Calculated properties

Formula & Symmetry & Theory & Calculated electronic band gap [eV] \\
\hline
Bi2Po3 & R-3m & r2SCAN+rVV10 & 0.0 \\